Simulation summary

Compound & Symmetry & Method & Remark & Result & measured \\
\hline
CsVI3 & P63/mmc & HSE06+D3 & - & largest atomic moment 2.63 μB; magnetisation 0.00 T; lead of parallel spins over the best other order -87 meV per magnetic atom & ordered moment = 1.6 μB (CsNiCl3 type, for V, extrapolated to 0 K) \\
orthorhombic MnBa₄O₅ & Pmmn & r²SCAN & - & largest atomic moment 3.91 μB; magnetisation 0.00 T; lead of parallel spins over the best other order -81 meV per magnetic atom & - \\
monoclinic TlOs₂O₈P & C2 & r²SCAN & - & largest atomic moment 0.90 μB; magnetisation 0.00 T & - \\
Na2LiFeF6 & P21/c & r²SCAN+U & - & largest atomic moment 4.08 μB; magnetisation 0.00 T; lead of parallel spins over the best other order -1 meV per magnetic atom & - \\
triclinic CoSr₂SbO₆ & P1̄ & r²SCAN+U & - & largest atomic moment 2.98 μB; magnetisation 0.00 T; lead of parallel spins over the best other order -51 meV per magnetic atom & - \\
EuAu2Ge2 & I4/mmm & r²SCAN & - & largest atomic moment 6.83 μB; magnetisation 0.00 T; size of the spin polarisation at Fermi level 0.0 %; lead of parallel spins over the best other order -8 meV per magnetic atom & - \\
YCoC & P42/mmc & r²SCAN+rVV10 & - & largest atomic moment 1.28 μB; size of the spin polarisation at Fermi level 0.0 % & - \\
rhombohedral CrScN₂ & R3̄m & r²SCAN & - & largest atomic moment 2.31 μB; magnetisation 0.00 T; lead of parallel spins over the best other order -137 meV per magnetic atom & - \\
monoclinic MnFr₄O₄F & P2₁/m & r²SCAN+U & - & largest atomic moment 1.54 μB; magnetisation 0.00 T; lead of parallel spins over the best other order -1 meV per magnetic atom & - \\
tetragonal Pt₅RhCr₂ & I4/mmm & PBE & - & largest atomic moment 2.62 μB; magnetisation 0.47 T; size of the spin polarisation at Fermi level 50 %; lead of parallel spins over the best other order 20 meV per magnetic atom & - \\
cubic Ni₂Mg & Fd3̄m & r²SCAN & the magnetic order is undecided & largest atomic moment 0.33 μB; magnetisation 0.18 T; size of the spin polarisation at Fermi level 34 %; lead of parallel spins over the best other order 5 meV per magnetic atom & - \\
monoclinic NbNi₂Li₅O₈ & P2/c & r²SCAN & - & largest atomic moment 1.63 μB; magnetisation 0.00 T; lead of parallel spins over the best other order -4 meV per magnetic atom & - \\
MnNiAl & I4mm & r²SCAN & - & largest atomic moment 3.64 μB; magnetisation 0.00 T; size of the spin polarisation at Fermi level 0.0 %; lead of parallel spins over the best other order -8 meV per magnetic atom & - \\
tetragonal RuCoO₄ & I4₁md & r²SCAN+U & - & largest atomic moment 0.90 μB; magnetisation 0.00 T; size of the spin polarisation at Fermi level 0.0 %; lead of parallel spins over the best other order -12 meV per magnetic atom & - \\
cubic PdHfMgLi & F4̄3m & r²SCAN & - & largest atomic moment 0.25 μB; magnetisation 0.16 T; size of the spin polarisation at Fermi level 38 % & - \\
orthorhombic Ni₂Co₇Ca₃B₆ & Cmmm & r²SCAN & - & largest atomic moment 0.60 μB; magnetisation 0.00 T; size of the spin polarisation at Fermi level 0.0 % & - \\
U5O13 & P2/m & r²SCAN+rVV10 & - & largest atomic moment 0.88 μB; magnetisation 0.00 T; lead of parallel spins over the best other order -11 meV per magnetic atom & - \\
orthorhombic FeCu₂Ca₃N₄ & Pmmm & r²SCAN & - & largest atomic moment 2.07 μB; magnetisation 0.00 T; size of the spin polarisation at Fermi level 0.0 %; lead of parallel spins over the best other order -192.7 meV per magnetic atom & - \\
tetragonal ScMnNa₂O₃F & P4/nmm & r²SCAN+U & - & largest atomic moment 4.25 μB; magnetisation 0.00 T; lead of parallel spins over the best other order -46 meV per magnetic atom & - \\
rhombohedral Ni₁₅Mo₂Lu₂ & R3̄m & r²SCAN & - & largest atomic moment 0.46 μB; magnetisation 0.26 T; size of the spin polarisation at Fermi level 56 %; lead of parallel spins over the best other order 16 meV per magnetic atom & - \\
hexagonal CoTiAs & P6̄2m & r²SCAN & - & largest atomic moment 0.88 μB; magnetisation 0.00 T; size of the spin polarisation at Fermi level 0.0 %; lead of parallel spins over the best other order -11 meV per magnetic atom & - \\
CuMnBr4 & P2/m & r²SCAN+U & the magnetic order is undecided & largest atomic moment 4.45 μB; magnetisation 0.00 T; size of the spin polarisation at Fermi level 0.0 %; lead of parallel spins over the best other order -2 meV per magnetic atom & - \\
CsRh3PbTe2 & R-3m & r²SCAN & - & largest atomic moment 0.37 μB; magnetisation 0.06 T; size of the spin polarisation at Fermi level 25 %; lead of parallel spins over the best other order -0.1 meV per magnetic atom & - \\
cubic VSrO₃ & Pm3̄m & r²SCAN & - & largest atomic moment 0.82 μB; magnetisation 0.21 T; size of the spin polarisation at Fermi level 99 %; lead of parallel spins over the best other order 4 meV per magnetic atom & - \\
triclinic Ni₅Na₃O₁₀Br₂ & P1 & r²SCAN+rVV10 & the magnetic order is undecided & largest atomic moment 0.80 μB; magnetisation 0.00 T; lead of parallel spins over the best other order 0.0 meV per magnetic atom & - \\
orthorhombic SnNiLa₅As & Fmmm & r²SCAN & the magnetic order is undecided & largest atomic moment 0.30 μB; magnetisation 0.00 T; size of the spin polarisation at Fermi level 0.0 %; lead of parallel spins over the best other order -3 meV per magnetic atom & - \\
Rb3Gd2O5 & P2/m & r²SCAN & - & largest atomic moment 6.87 μB; magnetisation 0.00 T; lead of parallel spins over the best other order -4 meV per magnetic atom & - \\
AgCoF3 & Pnma & r²SCAN+U & - & largest atomic moment 2.64 μB; magnetisation 0.00 T; lead of parallel spins over the best other order -34.9 meV per magnetic atom & - \\
orthorhombic FeB₄ & Pnnm & r²SCAN & - & largest atomic moment 0.13 μB; magnetisation 0.06 T; size of the spin polarisation at Fermi level 58 %; lead of parallel spins over the best other order 2 meV per magnetic atom & - \\
tetragonal FeCs₃Cl₅ & I4/mcm & r²SCAN+U+rVV10 & the magnetic order is undecided & largest atomic moment 3.48 μB; magnetisation 0.15 T; lead of parallel spins over the best other order 0.0 meV per magnetic atom & - \\
cubic NbZn₃N₄ & P4̄3m & r²SCAN & - & largest atomic moment 0.19 μB; magnetisation 0.12 T; size of the spin polarisation at Fermi level 96 %; lead of parallel spins over the best other order 8 meV per magnetic atom & - \\
trigonal UCr₂O₆ & P3̄1m & r²SCAN+U & - & largest atomic moment 2.36 μB; magnetisation 0.00 T; lead of parallel spins over the best other order -37 meV per magnetic atom & - \\